Crystal  Space group  Theory  Remark  Enthalpy of mixing ΔH_mix with respect to pure Im-3m tungsten and Im-3m indium [meV/atom]
WIn3  Fm-3m  PBEsol  doubtful: the cell and its end members may not have kept one structure  870.1